Computed values

ZrSiS (zirconium silicon sulfide) (P4/nmm, tetragonal) / r²SCAN / formation energy -1.36 eV per atom